First-principles data

Calculations on Th2Mo3Si4 (space group P2_1/c, no. 14) with r²SCAN yield a formation energy of -0.52 eV per atom.